According to r²SCAN, Pt5CuP in P4/mmm has a volume of the conventional unit cell of 104.1 Å³ and a number of formula units Z of 1.
At the r²SCAN level, ordered Ga0.75Al0.25As0.25Sb0.75 in P3m1 shows a volume of the conventional unit cell of 219.9 Å³, a number of atoms in the cell of 8 and a volume per atom of 27.49 Å³.
According to GGA-PBEsol, CaMg4Yb in P-6m2 has a volume of the conventional unit cell of 329.3 Å³, a number of atoms in the cell of 12 and a volume per atom of 27.44 Å³.
At the r²SCAN level, Ni2Ga3 in P-3m1 shows a volume of the conventional unit cell (Z = 1) of 67.95 Å³.
According to r²SCAN, Y2CuS in Cmcm has a volume of the conventional unit cell (Z = 4) of 344.8 Å³.
According to GGA-PBE, ZrS2Cl2 in C2/m has a volume of the conventional unit cell (20 atoms) of 568.0 Å³.
According to r²SCAN, RhPt2Pd8 in C2/m has a volume of the conventional unit cell (22 atoms) of 326.7 Å³.
At the GGA-PBEsol level, PbGe4Se3Te2 in R3m shows a volume of the conventional unit cell (hexagonal axes, 30 atoms) of 742.4 Å³ and a volume per atom of 24.75 Å³.
At the r²SCAN level, kesterite Cu2BeSnS4 shows a volume of the conventional unit cell (Z = 2) of 293.8 Å³.
According to r²SCAN, K5Pt2Au(HSO3)2(SO3)2Cl4 in P1 has a volume of the conventional unit cell (30 atoms) of 566.7 Å³.
According to r²SCAN, SrO in P63/mmc has a volume of the conventional unit cell of 81.73 Å³ and a number of atoms in the cell of 4.
According to MACE-MPA-0 (machine-learned potential), Co2AlSi2 in P-3m1 has a volume of the conventional unit cell (5 atoms) of 62.06 Å³.